Computed values

r2SCAN predicts that Li2MnSnS4 in Pc has an average net Bader charge per Li atom of 0.89 e, an average net Bader charge per Mn atom of 1.24 e, an average net Bader charge per Sn atom of 1.62 e and an average net Bader charge per S atom of -1.16 e.